Computed values

monoclinic Cu2 Ni1 O4 Pb1 (P2/m) / r²SCAN (remark: not the ground state) / cell volume V: 104.1 Å³ / number of atoms in the cell: 8